When Cs2Ni2RhS4 in Fmmm is calculated with r2SCAN+rVV10, the Ni 3d projected DOS at the Fermi level (states/eV per Ni atom) is 0.31, the Rh 4d projected DOS at the Fermi level (states/eV per Rh atom) is 1.00 and the S 3p projected DOS at the Fermi level (states/eV per S atom) is 0.089. We ran r2SCAN meta-GGA on Ni7Pd in P-6m2 and found that its Ni 3d projected DOS at the Fermi level (states/eV per Ni atom) is 1.36 and its Pd 4d projected DOS at the Fermi level (states/eV per Pd atom) is 0.69. We ran r2SCAN meta-GGA on Mg2IrIn in P4/mmm and found that its Ir 5d projected DOS at the Fermi level (states/eV per Ir atom) is 0.37, its In 5s projected DOS at the Fermi level (states/eV per In atom) is 0.085 and its In 5p projected DOS at the Fermi level (states/eV per In atom) is 0.43. We ran r2SCAN meta-GGA on Ba3ScZn4 in P4/mmm and found that its Ba 5d projected DOS at the Fermi level (states/eV per Ba atom) is 0.77, its Sc 3d projected DOS at the Fermi level (states/eV per Sc atom) is 1.11 and its Zn 3d projected DOS at the Fermi level (states/eV per Zn atom) is 0.007. When LaCuAs2 in Fmm2 is calculated with r2SCAN meta-GGA, the La 5d projected DOS at the Fermi level (states/eV per La atom) is 0.12, the La 4f projected DOS at the Fermi level (states/eV per La atom) is 0.049, the Cu 3d projected DOS at the Fermi level (states/eV per Cu atom) is 0.086, the As 4s projected DOS at the Fermi level (states/eV per As atom) is 0.015 and the As 4p projected DOS at the Fermi level (states/eV per As atom) is 0.19. We ran r2SCAN meta-GGA on ZrRu4Zn2Ge in P4/mmm and found that its Zr 4d projected DOS at the Fermi level (states/eV per Zr atom) is 0.21, its Ru 4d projected DOS at the Fermi level (states/eV per Ru atom) is 1.17, its Zn 3d projected DOS at the Fermi level (states/eV per Zn atom) is 0.040, its Ge 4s projected DOS at the Fermi level (states/eV per Ge atom) is 0.005 and its Ge 4p projected DOS at the Fermi level (states/eV per Ge atom) is 0.15. When Heusler Au2TiIn is calculated with r2SCAN meta-GGA, the Au 5d projected DOS at the Fermi level (states/eV per Au atom) is 0.069, the Ti 3d projected DOS at the Fermi level (states/eV per Ti atom) is 1.00, the In 5s projected DOS at the Fermi level (states/eV per In atom) is 0.012 and the In 5p projected DOS at the Fermi level (states/eV per In atom) is 0.19. We ran r2SCAN meta-GGA on Y2Ru3Ge5 in Ibam and found that its Y 4d projected DOS at the Fermi level (states/eV per Y atom) is 0.13, its Ru 4d projected DOS at the Fermi level (states/eV per Ru atom) is 0.21, its Ge 4s projected DOS at the Fermi level (states/eV per Ge atom) is 0.010 and its Ge 4p projected DOS at the Fermi level (states/eV per Ge atom) is 0.087. We ran r2SCAN meta-GGA on Ba4Cu3Ga in Pmm2 and found that its Ba 5d projected DOS at the Fermi level (states/eV per Ba atom) is 1.04, its Cu 3d projected DOS at the Fermi level (states/eV per Cu atom) is 0.098, its Ga 4s projected DOS at the Fermi level (states/eV per Ga atom) is 0.014 and its Ga 4p projected DOS at the Fermi level (states/eV per Ga atom) is 0.99. We ran r2SCAN meta-GGA on Cu2Zn3 in Imma and found that its Cu 3d projected DOS at the Fermi level (states/eV per Cu atom) is 0.062 and its Zn 3d projected DOS at the Fermi level (states/eV per Zn atom) is 0.005. We ran r2SCAN+rVV10 on Ge5AsTe4 in I4/mmm and found that its Ge 4s projected DOS at the Fermi level (states/eV per Ge atom) is 0.15, its Ge 4p projected DOS at the Fermi level (states/eV per Ge atom) is 0.16, its As 4s projected DOS at the Fermi level (states/eV per As atom) is 0.022, its As 4p projected DOS at the Fermi level (states/eV per As atom) is 0.76, its Te 5s projected DOS at the Fermi level (states/eV per Te atom) is 0.020 and its Te 5p projected DOS at the Fermi level (states/eV per Te atom) is 0.39. We ran r2SCAN+rVV10 on WMo2Te2Se2S2 in P3m1 and found that its W 5d projected DOS at the Fermi level (states/eV per W atom) is 0.073, its Mo 4d projected DOS at the Fermi level (states/eV per Mo atom) is 0.014, its Te 5s projected DOS at the Fermi level (states/eV per Te atom) is 0.00, its Te 5p projected DOS at the Fermi level (states/eV per Te atom) is 0.097, its Se 4p projected DOS at the Fermi level (states/eV per Se atom) is 0.00 and its S 3p projected DOS at the Fermi level (states/eV per S atom) is 0.002.